DFT results

formula & symmetry & case & functional & remark & result \\
\hline
Ta5Nb5Rh2 & C2/m & - & r2SCAN meta-GGA & - & interband ε2 (0.5 eV) 136; interband ε2 (0.75 eV) 97; interband ε2 (1 eV) 74; interband ε2 (1.25 eV) 53; interband ε2 (1.5 eV) 43; interband ε2 (2 eV) 26 \\
Ca4Au & C2/m & - & r2SCAN meta-GGA & - & energy of formation -0.4 eV/atom \\
Sr₂AgTe₃ & No. 63 & - & r2SCAN+rVV10 & - & mean interband ε2 from 800 to 2500 nm 9.2 \\
ZnCrF₆ & No. 148 & [0001] axis strained uniaxially by -1.2% & HISS & - & lowest optical phonon at the zone centre (negative if imaginary) 86.45 cm⁻¹ \\
Mo2P3 & P-6m2 & - & r2SCAN meta-GGA & - & field gradient Vzz (Mo) -5.98 ×10²¹ V/m²; field gradient's asymmetry (Mo) 0.00; quadrupole coupling size (Mo) 3.18 MHz; highest NQR line (Mo) 0.954 MHz \\
BaIrIn₄ & No. 51 & - & HSE06+SOC & - & undoped conductivity over relaxation time (c, 300 K) 170 ×10¹⁸ per Ω m s; undoped conductivity over relaxation time (c, 600 K) 170 ×10¹⁸ per Ω m s; undoped conductivity over relaxation time (c, 900 K) 170 ×10¹⁸ per Ω m s \\
Li₄Fe₃TeO₁₂ & No. 3 & - & r2SCAN+U & - & energy above hull 132 meV/atom; density 4.44 g/cm³; formation energy with spin-orbit coupling -1.496 eV/atom \\
Pb₄Se₃Te & No. 139 & - & AM05 & - & theoretical widest gap near the Fermi level 0.209 eV; theoretical gap between filled and empty levels 0.209 eV \\
Fe2CoAl & Immm & - & r2SCAN meta-GGA & - & colour CIELAB (L*) 76; colour CIELAB (a*) 0.00; colour CIELAB (b*) 0.00; colour CIELAB (C*) 0.00 \\
Be₂Mg₅S₄Se₃ & No. 160 & - & r2SCAN meta-GGA & - & density 2.771 g/cm³; mean distance to the nearest neighbour 2.339 Å; lattice constant a 3.920 Å; lattice constant c 68.17 Å; mean distance from the Be site to its 4 nearest neighbours 2.289 Å \\
La₂Al₂Se₃S & No. 6 & - & AM05 & doubtful: the cell and its end members may not have kept one structure & energy of mixing from LaAlSe2 and LaAlS2 in the Pmn21 structure 7.875 meV/atom \\
NiPd2 & I4/mmm & - & r2SCAN meta-GGA & - & electrons per atom (filled shells, Ni 3d) 8.7; band centre from the Fermi level (filled shells, Ni 3d) -2.14 eV; electrons per atom (filled shells, Pd 4d) 9.3 \\
Sr₂Mg₂Sb₃ & No. 12 & - & r2SCAN+rVV10 & - & energy above hull 15 meV/atom; cohesive energy 3.25 eV/atom; density 4.49 g/cm³; formation energy with spin-orbit coupling -0.982 eV/atom \\
YZnSn₂ & No. 129 & - & MACE-MPA-0 (machine-learned potential) & - & lowest optical phonon at the zone centre (negative if imaginary) 48.09 cm⁻¹ \\
Pt2Ge & I4/mmm & - & r2SCAN meta-GGA & metallic, and in good metals electrons carry most of the heat & electronic thermal conductivity by Wiedemann Franz at 300 K 120 W/(m K); bulk over shear modulus 3.49; longitudinal sound speed 4.21 km/s; transverse sound speed 1.92 km/s; mean sound speed 2.16 km/s; Debye temperature 252 K; minimum lattice thermal conductivity 0.69 W/(m K) \\
Hf₂TaMo₃ & No. 99 & - & HSE06 hybrid DFT & - & theoretical band gap 0.0 eV \\